tetragonal Ti3Se2 (space group I4/mmm) was studied in r²SCAN, where its transition temperature Tc calculated with μ* set to 0.10 equals 0.00 K and its transition temperature Tc calculated with μ* set to 0.16 equals 0.00 K.
rhombohedral Bi (biaxial ε∥ = -1%, (10-10) plane) was studied in HSE06, where its calculated band gap Eg equals 0.00 eV. Experiment gives unstrained Bi (R-3m) a smallest direct gap of 0.01 eV (0 K, L-point gap of a semimetal, indirect band overlap).
orthorhombic GaCoLa (space group Pnma) was studied in r²SCAN, where its magnitude of the Co quadrupole coupling constant equals 24.3 MHz, its highest Co NQR frequency equals 5.20 MHz, its main component Vzz of the EFG tensor at Ga equals -4.22 ×10²¹ V/m², its (Vxx − Vyy)/Vzz at the Ga site equals 0.59, its magnitude of the Ga quadrupole coupling constant equals 17.5 MHz and its highest Ga NQR frequency equals 9.22 MHz.
orthorhombic NiMnP2 (space group Pmn2_1) was studied in r²SCAN, where its plasma frequency ωp equals 2.87 eV, its root-mean-square Fermi velocity equals 2.84 ×10⁵ m/s, its product of electrical resistivity ρ and carrier mean free path λ equals 17.9 ×10⁻¹⁶ Ω m², its smallest principal plasma frequency equals 2.38 eV, its largest principal value of ωp equals 3.41 eV and its ρ × λ (best axis) equals 13.9 ×10⁻¹⁶ Ω m².
Within r²SCAN, Sr2Ca6Mg (space group P-6m2) is found to have a plasma frequency ωp of 1.88 eV, a root-mean-square Fermi velocity of 2.71 ×10⁵ m/s, a product of electrical resistivity ρ and carrier mean free path λ of 42.9 ×10⁻¹⁶ Ω m², a smallest principal plasma frequency of 1.83 eV, a largest principal value of ωp of 1.90 eV and a ρ × λ (best axis) of 37.8 ×10⁻¹⁶ Ω m².
V2C(110) [Pbcn] on Al2O3(01-12) [R-3c] was studied in r2SCAN+rVV10, where its minimum interfacial distance equals 1.87 Å and its interface dipole equals -0.31 eV.
monoclinic FrClF4 (space group C2/c) was studied in r²SCAN, where its nearest-neighbour Cl–F distance equals 1.81 Å and its nearest-neighbour Fr–F distance equals 3.19 Å.
BaSnTeO6 (space group P-31c) was studied in r²SCAN, where its αe equals 2.49, its polaron binding energy for electrons equals 124 meV, its electron polaron effective mass equals 0.76 m_e, its Fröhlich coupling constant α for holes equals 9.83 and its effective LO phonon energy ħω_LO equals 48 meV.